First-principles data

HSE06+BSE run on monoclinic CaGa4O7 [No. 15], under uniaxial strain of +2.4% in the [100] direction finished: n at 589 nm including e–h interaction = 1.879
r²SCAN+U run on MgGaVO4 [P4122], at 300 K finished: frequency ω at which the normalized cumulative κ_L of 100 nm grains reaches 50% = 118 cm⁻¹, frequency ω at which the normalized cumulative κ_L of 100 nm grains reaches 90% = 257 cm⁻¹
HSE06 run on O1-NiO2 [P-3m1], V on Ni's site finished: (0/+1) defect level above the top of the valence band = 1.28 eV, (0/+1) defect level below the bottom of the conduction band = 1.20 eV, (−1/0) defect level above the top of the valence band = 2.29 eV, (−1/0) defect level below the bottom of the conduction band = 0.19 eV
HSE06 run on orthorhombic ordered GeS0.5Se0.5Te [No. 44] finished: near-Fermi-level density of states (DOS, window half-width ≈ 0.2 eV) = 0.416 states/eV per atom